crystal	symmetry	theory	spectral width of the hyperbolic regime [eV]	mean ε2 over 800–2500 nm (interband only, no Drude term)
orthorhombic Ba2Au6AlGe	Immm, #71	r²SCAN	0.00	29
rutile niobium dioxide	-	r²SCAN	1.36	2.1
hexagonal YRh3Ge2	P6/mmm, #191	r²SCAN	0.00	29
orthorhombic Pd3Au5	Cmmm, #65	r²SCAN	0.00	20
ScTa4C5	R-3m	r²SCAN	0.00	30
Rb2Te2Se3	C2/m	r2SCAN+rVV10	0.89	11
tetragonal Ba2CuGa7	P4mm, #99	r²SCAN	0.00	30
tetragonal BaSr2LaPd	P4/mmm, #123	r²SCAN	0.00	26
hexagonal Sr3Zn2Al4	P-6m2, #187	r²SCAN	0.00	24
tetragonal CaLa2Pd3	P4/mmm, #123	r²SCAN	0.00	16
orthorhombic BaGa2Al4	Cmmm, #65	r²SCAN	0.00	42
tetragonal La2Pt3Ge4Si	P-4m2, #115	r²SCAN	0.00	37
tetragonal Mg5Au4Sn	P4/mmm, #123	r²SCAN	0.00	49
La2YCu6	P6/mmm	r²SCAN	0.00	45
tetragonal SrY2Mg3	P4/mmm, #123	r²SCAN	0.00	28
V4SiC2S	P-6m2	r²SCAN	0.00	45